Task: estimate the r2SCAN result for SrRuCdH6 (F-43m).
Answer: mean atomic volume 10.4 A^3/atom